Calculated properties

Ba2BiO4 in P1
functional: r2SCAN with spin–orbit coupling
remark: The undoped crystal's own electrons and holes change the coefficient by 10 μV/K or more up to 10¹⁹ per cm³ at 300 K, up to 10²⁰ at 600 K and up to 10²⁰ at 900 K, and the second set's often at heavier doping and lower temperature too. Those values, of which some even have their sign reversed, hang on the gap, and on giving electrons and holes the same relaxation time. r2SCAN usually makes a gap too narrow. HSE06 gives these bands a gap of 0.59 eV
undoped Seebeck coefficient (300 K): -169 μV/K
undoped Seebeck coefficient (600 K): -112 μV/K
undoped Seebeck coefficient (900 K): -97 μV/K

RuPr₆Br₁₀ in P1̄, (0 1 0) slab, Br-terminated, with Br and Pr beneath, from the bulk band edges
functional: HSE06
remark: 4f levels left out
surface ionization energy: 4.13 eV

Ti₃Sb₂P₆O₂₄ in R3
functional: r2SCAN
energy above hull: 70 meV/atom
cohesive energy: 5.53 eV/atom
density: 3.41 g/cm³
formation energy with spin-orbit coupling: -2.448 eV/atom

Sn₂InCu in P4/mmm, (1 1 0) slab, 9.1 Å film
functional: PET-OMat-S (machine-learned potential)
surface energy: 0.34 J/m²

FeTa4Se8 in P63/mmc
functional: r2SCAN
net magnetic moment: 0.25 μB per atom

CaMnSi in P4/nmm
functional: r2SCAN+rVV10
energy above hull: 0.0 meV/atom
cohesive energy: 4.03 eV/atom
density: 3.32 g/cm³

Bi₃PtSr in Pmn2₁
functional: r2SCAN+rVV10
states at the Fermi level per eV per atom of its element (Sr 4d): 0.20
states at the Fermi level per eV per atom of its element (Pt 5d): 0.25
states at the Fermi level per eV per atom of its element (Bi 6s): 0.047
states at the Fermi level per eV per atom of its element (Bi 6p): 0.45

Zn₂Cd₂Se₃Te in Pm
functional: PBEsol
lowest optical phonon at the zone centre (negative if imaginary): 32.81 cm⁻¹